Compound	Symmetry	Theory	Result
C5H12BaCl2O11P2	C2/m	r2SCAN+rVV10	V_zz(Ba) -4.25 ×10²¹ V/m²; asymmetry parameter of the electric field gradient at Ba 0.76; Ba quadrupolar coupling constant C_Q (absolute value) 24.3 MHz; frequency of the uppermost Ba NQR line 13.3 MHz; V_zz(Cl) 38.7 ×10²¹ V/m²; asymmetry parameter of the electric field gradient at Cl 0.01
Hf4FeNi	I422	r2SCAN meta-GGA	V_zz(Hf) 18.2 ×10²¹ V/m²; asymmetry parameter of the electric field gradient at Hf 1; Hf quadrupolar coupling constant C_Q (absolute value) 1485 MHz; frequency of the uppermost Hf NQR line 284 MHz; V_zz(Fe) -2.61 ×10²¹ V/m²; asymmetry parameter of the electric field gradient at Fe 0.03